formula & space group & system & theory & min[E_CB2(k) − E_CB1(k)] for k near the CBM (HSE06) [eV] & HSE06 minimum same-k energy spacing from the lowest conduction band to the next near the conduction band minimum (up to 5 eV) [eV] \\
\hline
HgPtTe₂Cl₂ & P3₁21 & carriers: electrons & hybrid DFT (HSE06) & 0.03 & 0.03 \\